Calculated properties

K3CmSb2O6 in P-3m1, no. 164 / HSE06 hybrid DFT / calculated band gap E_g 3.56 eV
CaF2-type NiSi2(1 1 1) surface, slab: large / learned potential, on a structure that it relaxed and DFT didn't / hydrogen adsorption energy predicted by a machine-learning interatomic potential on a structure optimised by the potential rather than by DFT -0.29 eV / E_ads of CO (MLIP energy and geometry, no DFT relaxation) -0.10 eV / E_ads(H) − E_ads(CO) (ML potential energies and geometry, not DFT-relaxed) -0.19 eV
GeRh5Zr2 in Pbam, no. 55 / r2SCAN meta-GGA / zirconium electric field gradient (V_zz) -1.85 ×10²¹ V/m² / Zr quadrupolar asymmetry parameter η_Q 0.80 / Zr NQCC (absolute value) 7.86 MHz / highest-frequency Zr NQR line 2.15 MHz / germanium electric field gradient (V_zz) 5.61 ×10²¹ V/m² / Ge quadrupolar asymmetry parameter η_Q 0.82
C15H10AgN5O4 in P21, no. 4 / r2SCAN+rVV10 / silver electric field gradient (V_zz) 12.1 ×10²¹ V/m² / Ag quadrupolar asymmetry parameter η_Q 0.76
C5Hf8N3 in R-3m, no. 166 / r2SCAN meta-GGA / interband ε_2 at 3 eV 7.1 / interband ε_2 at 5 eV 7.2
N3Ti2Y in P-3m1, no. 164 / WC / calculated band gap E_g 0.00 eV
F5K4Tl in I4, no. 79 / r2SCAN meta-GGA (remark: doubtful: the cell's symmetry or starting geometry may have kept it from a lower structure) / one-third of the trace of the high-frequency dielectric tensor 2.318
Fd-3m Ge (111) deposited on P4/nmm LaOF (101) / r2SCAN+rVV10 / W_sep 1.25 J/m^2 / shortest film–substrate distance 1.85 Å / interface dipole 1.45 eV
In3Li5Nb5Rh5Tl2 in C2, no. 5 / HSE06 hybrid DFT / calculated band gap E_g 1.21 eV
IrNi6V2 in C2/m, no. 12 / r2SCAN meta-GGA / Re(ε) at 633 nm -5.8 / imaginary part of the dielectric constant at a wavelength of 633 nm 45
Fe4Rh5 in I4/mmm, no. 139 / r2SCAN meta-GGA / 3d-projected electron count per Fe site in the occupied bands 6.5 / occupied Fe 3d band centre relative to E_F -3.26 eV / 4d-projected electron count per Rh site in the occupied bands 8.3 / occupied Rh 4d band centre relative to E_F -2.76 eV
BiRhSe in P213, no. 198, +3% biaxial strain in the (111) plane / r2SCAN meta-GGA / strain energy 20.93 meV atom⁻¹ / average in-plane stress (tensile positive) 5.085 GPa
P21/c XeF3 (010) deposited on Pmn21 Te2SO7 (010) / r2SCAN+rVV10 / W_sep 0.152 J/m^2 / shortest film–substrate distance 2.77 Å / interface dipole -0.340 eV
KTlBr2 in P4/mmm / r2SCAN+rVV10 / avg. Bader vol. (K) 22.2 Å3 / avg. Bader vol. (Tl) 32.8 Å3 / avg. Bader vol. (Br) 43.5 Å3
Br2I4K2Tc in C2/m, no. 12 / r2SCAN+rVV10 / energy above hull (E_hull) 6 meV atom⁻¹ / energy of cohesion 2.94 eV per atom / calculated density 4.40 g/cm^3 / formation enthalpy with spin-orbit coupling -1.009 eV per atom
β-C2O4Zn / r2SCAN meta-GGA / V/N 10.4 Å³ per atom